Calculated properties

r2SCAN + spin-orbit coupling predicts that p-type conduction in Ti4CaSr3O12 (C2, #5) has a maximum power factor divided by relaxation time at 300 K of 32 ×10¹⁰ W/(m K² s), a maximum power factor divided by relaxation time at 600 K of 52 ×10¹⁰ W/(m K² s) and a maximum power factor divided by relaxation time at 900 K of 63 ×10¹⁰ W/(m K² s).

HSE06 + spin-orbit coupling predicts that electrons as charge carriers in AlTlSiO4 (Pnma, #62) has a maximum power factor divided by relaxation time at 300 K of 3.1 ×10¹⁰ W/(m K² s), a maximum power factor divided by relaxation time at 600 K of 8.4 ×10¹⁰ W/(m K² s) and a maximum power factor divided by relaxation time at 900 K of 15 ×10¹⁰ W/(m K² s).

r2SCAN + spin-orbit coupling gives electrons as charge carriers in SrLiSb (Pnma, #62) (remark: The undoped crystal's own electrons and holes change the coefficient by 10 μV/K or more up to 10¹⁸ per cm³ at 900 K, and the second set's often at heavier doping and lower temperature too. Those values hang on the gap, and on giving electrons and holes the same relaxation time. r2SCAN usually makes a gap too narrow. HSE06 gives these bands a gap of 1.01 eV) a maximum power factor per unit relaxation time (PF/τ) for Seebeck magnitudes ≥ 100 μV/K at 300 K of 8.7 ×10¹⁰ W/(m K² s).

HSE06 + spin-orbit coupling gives electrons as charge carriers in SrGa2P4O14 (P-1, #2) a maximum power factor divided by relaxation time at 300 K of 2.9 ×10¹⁰ W/(m K² s), a maximum power factor divided by relaxation time at 600 K of 8.1 ×10¹⁰ W/(m K² s) and a maximum power factor divided by relaxation time at 900 K of 14 ×10¹⁰ W/(m K² s).

r2SCAN + spin-orbit coupling gives electrons as charge carriers in Al3InSb4 (P-43m, #215) (remark: The undoped crystal's own electrons and holes change the coefficient by 10 μV/K or more up to 10¹⁸ per cm³ at 900 K, and the second set's often at heavier doping and lower temperature too. Those values hang on the gap, and on giving electrons and holes the same relaxation time. r2SCAN usually makes a gap too narrow. HSE06 gives these bands a gap of 1.27 eV) a maximum power factor divided by relaxation time at 300 K of 19 ×10¹⁰ W/(m K² s), a maximum power factor divided by relaxation time at 600 K of 62 ×10¹⁰ W/(m K² s) and a maximum power factor divided by relaxation time at 900 K of 110 ×10¹⁰ W/(m K² s).

HSE06 + spin-orbit coupling predicts that electrons as charge carriers in AgC6F5 (Cmcm, #63) has a maximum power factor divided by relaxation time at 300 K of 24 ×10¹⁰ W/(m K² s), a maximum power factor divided by relaxation time at 600 K of 38 ×10¹⁰ W/(m K² s) and a maximum power factor divided by relaxation time at 900 K of 46 ×10¹⁰ W/(m K² s).

HSE06 + spin-orbit coupling predicts that holes in Ca2SnTe3 (Immm) has a maximum power factor divided by relaxation time at 300 K of 52 ×10¹⁰ W/(m K² s), a maximum power factor divided by relaxation time at 600 K of 83 ×10¹⁰ W/(m K² s) and a maximum power factor divided by relaxation time at 900 K of 97 ×10¹⁰ W/(m K² s).

HSE06 + spin-orbit coupling predicts that p-type conduction in BiIrAs (P2_1/c, #14) has a maximum power factor divided by relaxation time at 300 K of 12 ×10¹⁰ W/(m K² s), a maximum power factor divided by relaxation time at 600 K of 34 ×10¹⁰ W/(m K² s) and a maximum power factor divided by relaxation time at 900 K of 56 ×10¹⁰ W/(m K² s).